First-principles data

1. tetragonal TaAsTe (P4/nmm): r²SCAN unit cell volume 139.9 Å³, number of formula units Z 2, volume per atom 23.32 Å³
2. orthorhombic LiZn$_2$ (Cmcm): r²SCAN volume of the unit cell (Z = 4) 164.8 Å³
3. B2 YRh: optB88-vdW volume of the conventional unit cell 40.06 Å³, number of formula units Z 1
4. orthorhombic Rb$_2$CdInBr$_5$ (Cmc2$_1$): r2SCAN+rVV10 cell volume (36 atoms) 1270 Å³